Computed values

| Compound | Symmetry | Functional | Remark | Total magnetic moment [μB per formula unit] |
|---|---|---|---|---|
| MnSiTe3 | R-3 | r2SCAN meta-GGA | - | 4.0 |
| NiCo6Fe2La3 | R-3m | DFT (PBEsol) | another spin order may be lower | 6.53 |
| brownmillerite barium indium oxide | - | r2SCAN meta-GGA | - | 0.00 |
| Y13Li3O10N6 | R3m | r2SCAN meta-GGA | - | 0.00 |
| L10 iron palladium | - | DFT (PBE) | - | 3.29 |
| Ba2IrO6 | Fm-3m | r2SCAN meta-GGA | - | 0.81 |
| Ba2RuNbO6 | P4/mmm | r2SCAN meta-GGA | another spin order may be lower | 1.23 |
| NbKTe2 | P63/mmc | DFT (PBEsol) | - | 0.00 |
| NiZnLiF6 | Cmm2 | r2SCAN+U | the magnetic order is undecided | 0.00 |
| Cu2Au5In | I4/mmm | r2SCAN meta-GGA | - | 0.00 |
| NaTaW3S8 | P63/mmc | r2SCAN meta-GGA | - | 0.00 |
| WAs | Pnma | r2SCAN meta-GGA | - | 0.00 |
| RuIr5Mn2V4 | I4/mmm | HSE06 hybrid DFT | doubtful: it relaxed to a cell whose proportions differ from the given one's by over 8%; another spin order may be lower | 14.97 |
| AlLi3Se3 | Cm | HSE06 hybrid DFT | - | 0.00 |
| ThNa2S3 | P-3m1 | r2SCAN+rVV10 | - | 0.00 |
| cubic Laves phase Fe2Lu | - | PBE0 | - | 4.33 |
| lithium zirconium nitride | P-3m1 | rev-vdW-DF2 | - | 0.00 |
| Mo2SnSe5 | P312 | r2SCAN+rVV10 | - | 0.00 |
| Sr2Ca2As2O | I4/mmm | r2SCAN+rVV10 | - | 0.00 |
| Mo8O21 | R-3m | r2SCAN+U | - | 0.00 |
| Cd2Cu | Fddd | r2SCAN meta-GGA | - | 0.00 |
| manganese monosulfide | Fm-3m | DFT (PBEsol) | not the ground state | 4.16 |
| ZnBaKF6 | P312 | r2SCAN meta-GGA | - | 1.00 |
| Ni3Fe2Mn | Amm2 | r2SCAN meta-GGA | another spin order may be lower | 10.97 |